Simulation summary

wolframite-type MnMoO4 in P2/c was studied in r²SCAN+U, where its abs(C_Q) for Mo equals 4.56 MHz and its highest zero-field quadrupole resonance frequency of the Mo nuclei equals 1.22 MHz.

Pd6Cu2In in C2/m was studied in DFT-r2SCAN, where its abs(C_Q) for In equals 102 MHz and its highest zero-field quadrupole resonance frequency of the In nuclei equals 17.0 MHz.

Hf4PtGe in P4/mcc was studied in DFT-r2SCAN, where its abs(C_Q) for Ge equals 62.2 MHz and its highest zero-field quadrupole resonance frequency of the Ge nuclei equals 10.4 MHz.

Within r²SCAN+rVV10, C8H9CuF8N4Sb in P4/nmm is found to have an abs(C_Q) for N of 3.29 MHz and a highest zero-field quadrupole resonance frequency of the N nuclei of 2.84 MHz.

Within DFT-r2SCAN, ScZnInSn in Pmmm is found to have an abs(C_Q) for Zn of 7.27 MHz, a highest zero-field quadrupole resonance frequency of the Zn nuclei of 2.01 MHz, a V_zz(In) of 9.82 ×10²¹ V/m², a η of the EFG at In of 0.61, an abs(C_Q) for In of 183 MHz and a highest zero-field quadrupole resonance frequency of the In nuclei of 29.6 MHz.

Within DFT-r2SCAN, AlInSr3Si2 in Imm2 is found to have an abs(C_Q) for Al of 2.70 MHz and a highest zero-field quadrupole resonance frequency of the Al nuclei of 0.811 MHz.

TiNiPd6 in P4/mmm was studied in DFT-r2SCAN, where its abs(C_Q) for Ni equals 7.87 MHz and its highest zero-field quadrupole resonance frequency of the Ni nuclei equals 3.94 MHz.

Rh3NbTa2 in P4/mmm was studied in DFT-r2SCAN, where its abs(C_Q) for Nb equals 11.8 MHz and its highest zero-field quadrupole resonance frequency of the Nb nuclei equals 1.97 MHz.

Within DFT-r2SCAN, Rh4ScSr2Sb3 in P-4m2 is found to have an abs(C_Q) for Sc of 15.5 MHz and a highest zero-field quadrupole resonance frequency of the Sc nuclei of 3.32 MHz.

Within DFT-r2SCAN, GaTi4Si in P4/mcc is found to have an abs(C_Q) for Ga of 22.8 MHz, a highest zero-field quadrupole resonance frequency of the Ga nuclei of 11.4 MHz, a V_zz(Si) of 4.00 ×10²¹ V/m² and a η of the EFG at Si of 0.00.

Within DFT-r2SCAN, Be9Ta2Ti in R-3m is found to have an abs(C_Q) for Ta of 1195 MHz and a highest zero-field quadrupole resonance frequency of the Ta nuclei of 256 MHz.

Within DFT-r2SCAN, ZrTi2Ni6 in P-1 is found to have an abs(C_Q) for Ti of 7.96 MHz and a highest zero-field quadrupole resonance frequency of the Ti nuclei of 1.54 MHz.